Computed values

[PBEsol] SiGeC2O8 (space group P1): cell volume V = 147.3 Å³, number of formula units Z = 1
[PBE] TiBiSc2O6 (space group R3): cell volume V (hexagonal axes) = 381.6 Å³, number of formula units Z = 3, volume per atom = 12.72 Å³